First-principles data

phonons at Γ and the response to a field (r²SCAN) gives MgCdZn$_{2}$Sb$_{4}$ (P2$_{1}$) (temperature: 900, bands: hse06, carriers: holes, doping: 19) a total (electronic + ionic) dielectric constant passed to AMSET of 25.1 and an effective polar optical phonon energy ħω_po of 15 meV.
phonons at Γ and the response to a field (r²SCAN+rVV10) gives pyrite-type ZnSe$_{2}$ (temperature: 600, bands: hse06, carriers: electrons, doping: 19) a total (electronic + ionic) dielectric constant passed to AMSET of 19.8 and an effective polar optical phonon energy ħω_po of 22 meV.